Simulation summary

At the DFT (PBEsol) level, trigonal Au5Ag4Bi (space group P3m1, #156) shows a unit cell volume (10 atoms) of 203.6 Å³ and a volume per atom of 20.36 Å³.
At the r2SCAN+rVV10 level, monoclinic C7H5ClO2Os (space group P2_1/c, #14) shows a unit cell volume of 782.7 Å³, a number of atoms in the cell of 64 and a volume per atom of 12.23 Å³.
At the DFT (PBEsol) level, cubic RbCrN2 (space group Fd-3m, #227) shows a unit cell volume of 520.6 Å³ and a number of formula units Z of 8.
At the DFT (PBEsol) level, elpasolite (dipotassium sodium hexafluoroaluminate) shows a unit cell volume (40 atoms) of 535.0 Å³.
According to DFT (PBEsol), ScNaTe2 (space group P-421m) has a unit cell volume of 222.6 Å³ and a number of formula units Z of 2.
According to r2SCAN+SOC, SrLaAg2Sn2 (space group P-3m1) has a unit cell volume of 166.4 Å³ and a number of atoms in the cell of 6.
According to DFT (PBEsol), orthorhombic LiEuPSe4 (space group Ama2, #40) has a unit cell volume of 676.8 Å³ and a number of formula units Z of 4.
According to DFT (PBEsol), rhombohedral ScAgSe2 (space group R3m, #160) has a unit cell volume (hexagonal axes) of 275.0 Å³ and a number of formula units Z of 3.
According to DFT (r2SCAN), monoclinic BaAg2GeS3Se (space group P2_1, #4) has a unit cell volume (Z = 2) of 395.7 Å³ and a volume per atom of 24.73 Å³.
According to DFT (r2SCAN), tetragonal ZrAu2Zn (space group P4/mmm, #123) has a unit cell volume (Z = 1) of 70.23 Å³ and a volume per atom of 17.56 Å³.
According to r2SCAN+D4, Cu2Sb (space group P4/nmm) has a unit cell volume of 95.34 Å³ and a number of formula units Z of 2.
According to DFT (r2SCAN), orthorhombic Ce3FeC3 (space group Cmcm, #63) has a unit cell volume of 458.9 Å³ and a number of formula units Z of 4.
At the r2SCAN+rVV10 level, C4H12ClP (space group P63mc) shows a unit cell volume of 370.4 Å³ and a number of atoms in the cell of 36.
According to vdW-DF3-opt2, monoclinic Nb2Se5 (space group C2/m, #12) has a unit cell volume (Z = 2) of 465.6 Å³.
According to DFT (r2SCAN), monoclinic BaAu2As2 (space group P2_1/m, #11) has a unit cell volume (Z = 2) of 232.1 Å³ and a volume per atom of 23.21 Å³.
At the DFT-LDA level, cubic LiCu2Si (space group Fm-3m, #225) shows a unit cell volume of 175.9 Å³ and a number of atoms in the cell of 16.
At the PET-OMat-S+D3(BJ) (machine-learned potential) level, chalcopyrite lithium gallium telluride (space group I-42d, #122) shows a unit cell volume (Z = 4) of 463.4 Å³.
At the hybrid DFT (HSE06) level, Na (space group Im-3m) shows a unit cell volume (2 atoms) of 75.14 Å³ and a volume per atom of 37.57 Å³.
At the MACE-MPA-0 (machine-learned potential) level, tetragonal Sr2TiMnO6 (space group P4/mmm, #123) shows a unit cell volume of 119.1 Å³ and a number of formula units Z of 1.
According to DFT (r2SCAN), Pr2CuO4 (space group Cmce) has a unit cell volume (Z = 4) of 372.7 Å³.
At the r2SCAN+D3(BJ) level, rhombohedral MgS2O6 (space group R3, #146) shows a unit cell volume (hexagonal axes) of 369.0 Å³ and a number of atoms in the cell of 27.
According to DFT (r2SCAN), triclinic Sr3PtN2S2 (space group P-1, #2) has a unit cell volume of 1910 Å³, a number of formula units Z of 10 and a volume per atom of 23.88 Å³.
According to MACE-MPA-0 (machine-learned potential), hexagonal tin dioxide (space group P6_222, #180) has a unit cell volume (Z = 3) of 206.6 Å³.
At the hybrid DFT (HSE06) level, cubic YSeCl (space group F-43m, #216) shows a unit cell volume of 305.7 Å³ and a number of formula units Z of 4.
According to DFT (PBEsol), trigonal ScInW2O8 (space group P-3m1, #164) has a unit cell volume of 213.7 Å³, a number of atoms in the cell of 12 and a volume per atom of 17.81 Å³.
According to MACE-MPA-0 (machine-learned potential), rhombohedral ordered Mg0.2Zn0.8Se0.4Te0.6 (space group R3m, #160) has a unit cell volume (hexagonal axes) of 848.5 Å³ and a number of atoms in the cell of 30.
According to DFT (r2SCAN), Cs2Fe2O3Se (space group P-6m2) has a unit cell volume (Z = 2) of 381.1 Å³ and a volume per atom of 23.82 Å³.
At the r2SCAN-L level, tetragonal LaSb2B2N (space group I4/mmm, #139) shows a unit cell volume of 224.0 Å³ and a number of atoms in the cell of 12.
According to DFT (PBE), rhombohedral ZrMoSiN (space group R3m, #160) has a unit cell volume (hexagonal axes) of 173.6 Å³ and a number of formula units Z of 3.
According to hybrid DFT (HSE06), CuCo5 (space group Cmmm) (remark: doubtful: the cell isn't fully relaxed) has a unit cell volume (Z = 2) of 142.7 Å³.
According to r2SCAN+U, monoclinic AmWO4 (space group C2/c, #15) has a unit cell volume (24 atoms) of 312.7 Å³ and a volume per atom of 13.03 Å³.
At the hybrid DFT (HSE06) level, trigonal LiTiTe2 (space group P-3m1, #164) shows a unit cell volume of 96.86 Å³, a number of atoms in the cell of 4 and a volume per atom of 24.21 Å³.